orthorhombic TiSn$_7$O$_{16}$ in Immm, no. 71, Nd-for-Sn substitution, 4i site at (0, 0, 0.25), under the growth conditions most favorable for the defect
functional: r²SCAN with HSE06 band edges
remark: further charges may be stable
formation energy in the +1 charge state with the Fermi level at the valence band maximum: 3.78 eV
formation energy in the 0 charge state with the Fermi level at the valence band maximum: 3.55 eV
formation energy in the -1 charge state with the Fermi level at the valence band maximum: 4.31 eV

ilmenite-type zinc metagermanate, Sb_Ge, in the growth that favours it most
functional: r²SCAN with HSE06 band edges
remark: further charges may be stable
formation energy in the +1 charge state with the Fermi level at the valence band maximum: -2.62 eV
formation energy in the -1 charge state with the Fermi level at the valence band maximum: 6.58 eV

Ba2LaBiO6 in C2/m, monoclinic, Sm_La, in the growth that favours it most
functional: r²SCAN with HSE06 band edges
remark: further charges may be stable
formation energy in the 0 charge state with the Fermi level at the valence band maximum: 0.10 eV

SrCa3Te4 in Cmmm, orthorhombic, H_i, in the growth that favours it most
functional: r²SCAN+rVV10 with HSE06 band edges
formation energy in the +1 charge state with the Fermi level at the valence band maximum: 1.10 eV
formation energy in the -1 charge state with the Fermi level at the valence band maximum: 3.12 eV

scandium aluminate perovskite in Pnma, orthorhombic, H_i, in the growth that favours it most
functional: r²SCAN with HSE06 band edges
formation energy in the +1 charge state with the Fermi level at the valence band maximum: -1.36 eV
formation energy in the 0 charge state with the Fermi level at the valence band maximum: 4.31 eV
formation energy in the -1 charge state with the Fermi level at the valence band maximum: 8.08 eV

Li4TaNb3O12 in R3, rhombohedral, N_O, site 9b at 0.01 0.38 0.97, in the growth that favours it most
functional: r²SCAN with HSE06 band edges
formation energy in the +3 charge state with the Fermi level at the valence band maximum: -3.53 eV
formation energy in the +2 charge state with the Fermi level at the valence band maximum: -1.66 eV
formation energy in the 0 charge state with the Fermi level at the valence band maximum: 2.85 eV
formation energy in the -1 charge state with the Fermi level at the valence band maximum: 4.81 eV

Ba3Si2B6O16 in P-1, triclinic, V_B, site 2i at 0.48 0.09 0.25, in the growth that favours it most
functional: r²SCAN with HSE06 band edges
remark: further charges may be stable
formation energy in the +3 charge state with the Fermi level at the valence band maximum: 3.67 eV
formation energy in the +2 charge state with the Fermi level at the valence band maximum: 4.13 eV
formation energy in the +1 charge state with the Fermi level at the valence band maximum: 3.63 eV
formation energy in the 0 charge state with the Fermi level at the valence band maximum: 5.28 eV
formation energy in the -1 charge state with the Fermi level at the valence band maximum: 7.31 eV
formation energy in the -2 charge state with the Fermi level at the valence band maximum: 9.79 eV

C16H16O5S in P-1, H vacancy, site 2i at 0.14 0.72 0.47, in equilibrium with the phases into which the crystal would decompose
functional: r²SCAN+rVV10 with HSE06 band edges
remark: From another starting structure this defect rearranged the whole cell, so a lower form exists, its energies are upper limits, and its levels may be wrong
formation energy in the +1 charge state with the Fermi level at the valence band maximum: -0.12 eV
formation energy in the 0 charge state with the Fermi level at the valence band maximum: 1.48 eV
formation energy in the -1 charge state with the Fermi level at the valence band maximum: 4.17 eV

LaInGeS4 in P21, monoclinic, Zr_La, in the growth that favours it most
functional: r²SCAN+rVV10 with HSE06 band edges
formation energy in the +1 charge state with the Fermi level at the valence band maximum: -0.12 eV

Hg4BeSe5 in I-4, tetragonal, V_Hg, in the growth that favours it most
functional: r²SCAN+rVV10 with HSE06 band edges
remark: further charges may be stable
formation energy in the +4 charge state with the Fermi level at the valence band maximum: 1.72 eV
formation energy in the +3 charge state with the Fermi level at the valence band maximum: 1.29 eV
formation energy in the +2 charge state with the Fermi level at the valence band maximum: 1.17 eV
formation energy in the 0 charge state with the Fermi level at the valence band maximum: 1.30 eV
formation energy in the -2 charge state with the Fermi level at the valence band maximum: 1.91 eV

InGa3N4 in P3m1, Ga vacancy, site 1b at 1/3 2/3 0.26, in equilibrium with the phases into which the crystal would decompose
functional: r²SCAN with HSE06 band edges
formation energy in the +1 charge state with the Fermi level at the valence band maximum: 5.74 eV
formation energy in the -1 charge state with the Fermi level at the valence band maximum: 6.71 eV
formation energy in the -2 charge state with the Fermi level at the valence band maximum: 8.25 eV
formation energy in the -3 charge state with the Fermi level at the valence band maximum: 10.09 eV

rock-salt magnesium sulfide, Sc_Mg, in the growth that favours it most
functional: r²SCAN with HSE06 band edges
remark: further charges may be stable
formation energy in the +1 charge state with the Fermi level at the valence band maximum: -2.52 eV

La2Pd2O5 in P42/m, tetragonal, V_La, in the growth that favours it most
functional: r²SCAN with HSE06 band edges
remark: further charges may be stable
formation energy in the -2 charge state with the Fermi level at the valence band maximum: 5.77 eV
formation energy in the -3 charge state with the Fermi level at the valence band maximum: 6.83 eV

TbErAg2Se4 in Cmm2, orthorhombic, Zr_Er, in the growth that favours it most
functional: r²SCAN with HSE06 band edges
remark: further charges may be stable
formation energy in the +1 charge state with the Fermi level at the valence band maximum: 0.01 eV
formation energy in the 0 charge state with the Fermi level at the valence band maximum: 1.22 eV
formation energy in the -1 charge state with the Fermi level at the valence band maximum: 3.11 eV

CuHg2GaS4 in I-4, tetragonal, Si_Ga, in the growth that favours it most
functional: r²SCAN with HSE06 band edges
formation energy in the +1 charge state with the Fermi level at the valence band maximum: -0.62 eV
formation energy in the 0 charge state with the Fermi level at the valence band maximum: 0.36 eV

K2Ca6Si4O15 in P2/c, monoclinic, La_Ca, site 4g at 0.49 0.23 0.42, in the growth that favours it most
functional: r²SCAN with HSE06 band edges
remark: further charges may be stable
formation energy in the +1 charge state with the Fermi level at the valence band maximum: -3.90 eV

Cd2Ge2As3P in C2, monoclinic, V_Ge, in the growth that favours it most
functional: r²SCAN+rVV10 with HSE06 band edges
formation energy in the +2 charge state with the Fermi level at the valence band maximum: 1.60 eV
formation energy in the 0 charge state with the Fermi level at the valence band maximum: 1.44 eV
formation energy in the -1 charge state with the Fermi level at the valence band maximum: 2.44 eV
formation energy in the -2 charge state with the Fermi level at the valence band maximum: 3.31 eV
formation energy in the -3 charge state with the Fermi level at the valence band maximum: 4.78 eV

SnGeTe2 in R3m, interstitial H, in the growth that favours it most
functional: r²SCAN+rVV10 with HSE06 band edges
formation energy in the +1 charge state with the Fermi level at the valence band maximum: 1.42 eV
formation energy in the 0 charge state with the Fermi level at the valence band maximum: 0.91 eV
formation energy in the -1 charge state with the Fermi level at the valence band maximum: 0.91 eV

MgCrO4 in Cmcm, Li on Mg's site, in equilibrium with the phases into which the crystal would decompose
functional: r²SCAN with HSE06 band edges
remark: further charges may be stable
formation energy in the +1 charge state with the Fermi level at the valence band maximum: 2.58 eV
formation energy in the 0 charge state with the Fermi level at the valence band maximum: 2.45 eV
formation energy in the -1 charge state with the Fermi level at the valence band maximum: 3.38 eV

CuMgVO4 in Cmcm, orthorhombic, Zn_Cu, in the growth that favours it most
functional: r²SCAN with HSE06 band edges
remark: further charges may be stable
formation energy in the +1 charge state with the Fermi level at the valence band maximum: -0.53 eV
formation energy in the 0 charge state with the Fermi level at the valence band maximum: 1.10 eV

BaCa5Te6 in C2/m, La on Ca's site, site 4g at 0 0.33 0, in the growth that favours it most
functional: r²SCAN+rVV10 with HSE06 band edges
remark: further charges may be stable
formation energy in the +1 charge state with the Fermi level at the valence band maximum: -1.67 eV
formation energy in the 0 charge state with the Fermi level at the valence band maximum: 0.55 eV

BaSbO2Cl in Cmcm, orthorhombic, Fe_Sb, in the growth that favours it most
functional: r²SCAN with HSE06 band edges
formation energy in the +1 charge state with the Fermi level at the valence band maximum: 0.37 eV
formation energy in the 0 charge state with the Fermi level at the valence band maximum: 0.74 eV
formation energy in the -1 charge state with the Fermi level at the valence band maximum: 2.94 eV

Ba3V2O8 in R-3m, F on O's site, site 6c at 0 0 0.33, in the growth that favours it most
functional: r²SCAN with HSE06 band edges
remark: further charges may be stable
formation energy in the +1 charge state with the Fermi level at the valence band maximum: -2.73 eV
formation energy in the 0 charge state with the Fermi level at the valence band maximum: 1.20 eV

epsilon-Bi2O3 in Pccn, Mg on Bi's site, in the growth that favours it most
functional: r²SCAN with HSE06 band edges
formation energy in the +1 charge state with the Fermi level at the valence band maximum: 1.94 eV
formation energy in the 0 charge state with the Fermi level at the valence band maximum: 2.42 eV
formation energy in the -1 charge state with the Fermi level at the valence band maximum: 3.14 eV

Ag3NSeO3 in R3c, rhombohedral, V_Ag, in equilibrium with the phases into which the crystal would decompose
functional: r²SCAN with HSE06 band edges
formation energy in the +1 charge state with the Fermi level at the valence band maximum: -0.54 eV
formation energy in the 0 charge state with the Fermi level at the valence band maximum: -0.07 eV

NbRhGe in F-43m, cubic, As_Ge, in the growth that favours it most
functional: r²SCAN with HSE06 band edges
remark: further charges may be stable
formation energy in the +1 charge state with the Fermi level at the valence band maximum: -0.89 eV
formation energy in the 0 charge state with the Fermi level at the valence band maximum: 0.45 eV

CaAs in P-62m, hexagonal, Se_As, site 4h at 1/3 2/3 0.22, in the growth that favours it most
functional: r²SCAN+rVV10 with HSE06 band edges
formation energy in the -1 charge state with the Fermi level at the valence band maximum: 0.88 eV

ilmenite-type TiSnO3 in R-3, rhombohedral, Sn_i, in the growth that favours it most
functional: r²SCAN+rVV10 with HSE06 band edges
remark: further charges may be stable
formation energy in the +1 charge state with the Fermi level at the valence band maximum: 1.14 eV

CaMgSe2 in R-3m, rhombohedral, Li_Ca, in the growth that favours it most
functional: r²SCAN with HSE06 band edges
remark: further charges may be stable
formation energy in the +1 charge state with the Fermi level at the valence band maximum: 0.95 eV
formation energy in the 0 charge state with the Fermi level at the valence band maximum: 0.89 eV
formation energy in the -1 charge state with the Fermi level at the valence band maximum: 1.08 eV

Li3TlTiS4 in P-43m, cubic, Pb_Tl, in the growth that favours it most
functional: r²SCAN+rVV10 with HSE06 band edges
remark: further charges may be stable
formation energy in the +1 charge state with the Fermi level at the valence band maximum: -1.41 eV
formation energy in the 0 charge state with the Fermi level at the valence band maximum: 1.25 eV
formation energy in the -1 charge state with the Fermi level at the valence band maximum: 5.32 eV

zinc-blende indium arsenide, Re_In, in the growth that favours it most
functional: r²SCAN+rVV10 with HSE06 band edges
formation energy in the +3 charge state with the Fermi level at the valence band maximum: 2.73 eV
formation energy in the +2 charge state with the Fermi level at the valence band maximum: 2.06 eV
formation energy in the +1 charge state with the Fermi level at the valence band maximum: 2.19 eV
formation energy in the 0 charge state with the Fermi level at the valence band maximum: 2.57 eV
formation energy in the -1 charge state with the Fermi level at the valence band maximum: 3.63 eV

antiperovskite K3OI, N_O, in the growth that favours it most
functional: r²SCAN+rVV10 with HSE06 band edges
formation energy in the +1 charge state with the Fermi level at the valence band maximum: 1.78 eV
formation energy in the 0 charge state with the Fermi level at the valence band maximum: 2.54 eV
formation energy in the -1 charge state with the Fermi level at the valence band maximum: 5.17 eV